Computed values

Crystal & Symmetry & Theory & Result \\
\hline
V$_2$CoRhGe$_2$ & Pm, #6 & r2SCAN & hole mass (along b) 1.5 m_e; hole mass (at 4° from a) 1.9 m_e; hole mass (at 4° from the normal to the ab plane) 4.1 m_e \\
PbC$_{12}$N$_4$H$_{10}$Br$_2$ & P$\bar{1}$, #2 & r2SCAN+rVV10 & hole mass (at 15° from the normal to the bc plane) 1.6 m_e; hole mass (at 18° from [1−1−1]) 3.6 m_e; hole mass (at 12° from [01−1]) 11 m_e \\
Ba$_2$PtSnO$_6$ & R$\bar{3}$m, #166 & r2SCAN & hole mass (in the ab plane) 4.0 m_e; hole mass (along c) 4.0 m_e \\
CdAs & Pbca, #61 & r2SCAN & hole mass (along c) 0.22 m_e; hole mass (along a) 0.44 m_e; hole mass (along b) 0.65 m_e \\
C2H24Co2N22O8 & P-1 & r2SCAN+rVV10 & hole mass (at 17° from [10−1]) 3.4 m_e; hole mass (at 4° from [101]) 10 m_e \\
Al2SeO6 & Pnnm & r2SCAN & hole mass (along c) 1.1 m_e; hole mass (along a) 2.3 m_e; hole mass (along b) 4.2 m_e \\
AgScCr$_2$O$_8$ & I$\bar{4}$m2, #119 & r2SCAN & hole mass (in the ab plane) 2.9 m_e; hole mass (along c) 2.6 m_e \\
LiGeBr$_3$ & R3c, #161 & r2SCAN+rVV10 & hole mass (in the ab plane) 0.74 m_e; hole mass (along c) 0.82 m_e \\
CsTlCoCl$_4$ & P2$_1$/m, #11 & r2SCAN+U+rVV10 & hole mass (at 8° from a) 1.0 m_e; hole mass (at 8° from the normal to the ab plane) 2.1 m_e; hole mass (along b) 5.6 m_e \\
Ni5(TeO3)4Cl2 & C2/c & r2SCAN+U+rVV10 & hole mass (along b) 3.4 m_e; hole mass (at 2° from the normal to the ab plane) 24 m_e \\
wurtzite-stannite Cu2HgGeS4 & Pmn21 & r2SCAN & hole mass (along a) 0.68 m_e; hole mass (along b) 1.4 m_e; hole mass (along c) 1.7 m_e \\
Na2Pb3UTe6 & C2/m & r2SCAN+rVV10 & hole mass (at 20° from a) 0.39 m_e; hole mass (at 20° from the normal to the ab plane) 0.67 m_e; hole mass (along b) 0.77 m_e \\
K$_2$MgCrF$_6$ & I4/mmm, #139 & r2SCAN+U & hole mass (in the ab plane) 37 m_e; hole mass (along c) 12 m_e \\
Tl2InCl3 & Cmcm & r2SCAN+rVV10 & hole mass (along b) 1.1 m_e; hole mass (along c) 1.3 m_e; hole mass (along a) 2.6 m_e \\
TlH$_2$PO$_3$ & Pna2$_1$, #33 & r2SCAN & hole mass (along c) 2.1 m_e; hole mass (along a) 3.0 m_e; hole mass (along b) 4.0 m_e \\
SrCuP$_2$O$_7$ & P2$_1$/c, #14 & r2SCAN & hole mass (along a) 2.1 m_e \\